Simulation summary

- spinel ZnGa2O4, holes: HSE06 + spin-orbit coupling thermopower S with 1e+18 carriers/cm³ at 900 K 894 μV/K, thermopower S with 1e+19 carriers/cm³ at 900 K 696 μV/K, thermopower S with 1e+20 carriers/cm³ at 900 K 498 μV/K, thermopower S with 1e+21 carriers/cm³ at 900 K 301 μV/K
- tetragonal SrLa2Ni2 in P4/mbm: DFT-r2SCAN V/N 26.6 A^3/atom